NiBa3 in Cmmm
functional: r2SCAN
unit cell volume: 394.6 Å³
number of formula units Z: 2

Pa3Cs2O8 in C2/m
functional: r2SCAN
unit cell volume (26 atoms): 581.6 Å³
volume per atom: 22.37 Å³